{"compound": "MoCrFeO₆", "space_group": "#14", "method": "r²SCAN+U", "cell volume V [Å³]": 380.2, "number of formula units Z": 4}